Computed values

Formula  Space group  System  Functional  Calculated band gap [eV]
RhNi2Cu2Al5  P4mm, tetragonal  +0.5% (001) biaxial strain  HSE06  0.0
InGa3Al2As2Sb4  P1, triclinic  +2% axial strain along [010] at fixed cross-section  HSE06  0.8
AgScS2  C2, monoclinic  -  HSE06  1.9
barium calcium tantalate  P-3m1, trigonal  -  HSE06  4.8
Mo2Cr3C2  C2/m, monoclinic  +2.4% axial strain along [100] at fixed cross-section  r2SCAN  0.0
TiNi4Cu  F-43m  -  r2SCAN  0.0
K2Li4LaAcAs4  C2/m, monoclinic  -  HSE06  1.5
BiCoPtO6  P-31c, trigonal  -  HSE06  0.1
SrAgF4  I4/mcm  -  HSE06  0.0
C14H17IO3  P-1  -  HSE06  4.9
W4O4(PO4)5  Cc, monoclinic  -  HSE06  1.3
Lu3O  P63/mcm, hexagonal  +1.6% (10-10) biaxial strain  HSE06  0.0